First-principles data

NaBeP in P63/mmc by PBEsol => unit cell volume 101.3 Å³, number of formula units Z 2
rhombohedral LaOF by HSE06 => unit cell volume (hexagonal axes, 18 atoms) 286.0 Å³, volume per atom 15.89 Å³
SrBi2Se4 in Cmcm by r2SCAN+rVV10 => unit cell volume (28 atoms) 819.3 Å³, volume per atom 29.26 Å³
Ga2B2AsBi3 in C2 by HSE06 => unit cell volume (16 atoms) 373.1 Å³
Sr2Ti2As2OF2 in I4/mmm by SevenNet-l3i5 (machine-learned potential) => unit cell volume 325.1 Å³, number of atoms in the cell 18
CsMg4SbBi2 in P4/mmm by LDA => unit cell volume 248.8 Å³, number of atoms in the cell 8
dolomite-type SrMgC2O6 by r²SCAN => unit cell volume (hexagonal axes, Z = 3) 343.8 Å³
AgI in R3m by r²SCAN => unit cell volume (hexagonal axes) 544.0 Å³, number of formula units Z 9, volume per atom 30.22 Å³
ZnGa2Se4 in P-42m by TM => unit cell volume 164.0 Å³, number of atoms in the cell 7, volume per atom 23.44 Å³
AlBiO4 in P3121 by vdW-DF2 => unit cell volume 300.4 Å³, number of atoms in the cell 18
InAlTe2 in R3m by PBEsol => unit cell volume (hexagonal axes) 327.1 Å³, number of formula units Z 3
LaNbO4 in I41/a by MACE-MPA-0 (machine-learned potential) => unit cell volume (24 atoms) 348.6 Å³, volume per atom 14.52 Å³
covellite CuS in P63/mmc by SCAN => unit cell volume 199.9 Å³, number of formula units Z 6, volume per atom 16.66 Å³
AgAsSe3 in Cmce by r2SCAN+rVV10 => unit cell volume (Z = 8) 1054 Å³
Fe3V5O12 in R3 by r2SCAN+U => unit cell volume (hexagonal axes) 609.6 Å³, number of formula units Z 3
Na2Cr2O7 in C2/m by SevenNet-0 (machine-learned potential) => unit cell volume (22 atoms) 345.4 Å³, volume per atom 15.70 Å³